Computed values

Sc₃Ir₂PdAl₃ in P-62m by r²SCAN -> magnetic moment 0.00 μB/formula unit
SrMnNiGe₂ in C2 by HISS (remark: another spin order may be lower) -> net magnetic moment 4.15 μB per formula unit
KAgFeSe₂ in I-4m2 by r²SCAN -> net magnetic moment 0.00 μB/formula unit
MgV₃O₄ in Pm-3m by r2SCAN+U -> total spin moment per formula unit 0.00 μB
Li₃SrAlTe₄ in P-43m by r²SCAN -> magnetic moment 0.00 μB per formula unit
SrFeOsO₆ in P312 by r2SCAN+U -> magnetic moment 4.00 μB per formula unit
LiCaZr₂F₁₁ in C2/m by r²SCAN -> total magnetic moment 0.00 μB per formula unit
Al2Te3 in R-3c by r2SCAN+rVV10 -> magnetic moment per formula unit 0.00 μB
ZnNi(CN)₄ in I-4m2 by PBE -> net magnetisation per formula unit 0.00 μB
ScTi₅Zn₆ in C2/m by r²SCAN -> total spin moment 0.00 μB per formula unit
FeRhPtNi in Pmmm by LDA (remark: another spin order may be lower) -> net magnetic moment 4.66 μB/formula unit
Ca4HfSi4O14·5H2O in P1 by r2SCANh -> total spin moment 0.00 μB/formula unit
Ca₂CoO₄ in Immm by r2SCAN+U -> total spin moment per formula unit 0.00 μB
TiNbTe₄ in P2/c by r2SCAN+D4 (remark: the magnetic order is undecided) -> total magnetic moment 0.8 μB per formula unit
Pt₄Au₅P in Amm2 by r²SCAN -> magnetic moment 0.00 μB per formula unit
TiRhCoIn in I-4m2 by vdW-DF-cx -> magnetic moment 0.00 μB per formula unit
TlBiSb in P6₃/mmc by r2SCAN+rVV10 -> total magnetic moment 0.00 μB/formula unit
Mn₂NiPt in I4/mmm by PBE -> net magnetic moment 0.00 μB per formula unit
MnMoO4 in P21 by r2SCAN+U -> magnetic moment 5.00 μB/formula unit
Ba₂UMnS₅O in I4mm by r²SCAN (remark: another spin order may be lower) -> total spin moment 5.0 μB/formula unit
Zn7FeGaO10 in R3m by r2SCAN+U -> total magnetic moment per formula unit 0.00 μB
Li₅Sc₄MoIr₄AuSn₅ in I-4 by r2SCANh -> total spin moment per formula unit 0.00 μB
KLi₃O₂ in P31m by r2SCAN+rVV10 -> net moment 0.00 μB/formula unit
PtTe in P-3m1 by r2SCAN+rVV10 -> net magnetic moment 0.00 μB per formula unit
MnCr₃Co in I4mm by r²SCAN (remark: doubtful; another spin order may be lower) -> total magnetic moment 1.88 μB/formula unit
K₂MnI₆ in Fm-3m by HSEsol (remark: another spin order may be lower) -> magnetic moment per formula unit 3.02 μB
In₄As₂Se₃ in Imm2 by r2SCAN+rVV10 -> total spin moment 0.00 μB per formula unit
La₃Pd₇Ge₄ in C2/m by r²SCAN -> net magnetic moment 0.00 μB per formula unit
K₇Sc₈SbSe₁₈ in C2/m by r2SCAN+rVV10 -> net moment 0.00 μB/formula unit
Zr₈C₃N₄ in R-3m by r²SCAN -> total spin moment per formula unit 0.00 μB
AgSH in Ama2 by r²SCAN -> net magnetisation per formula unit 0.00 μB
Hf₂V₂Ru in I4/mmm by r²SCAN -> net magnetisation per formula unit 0.00 μB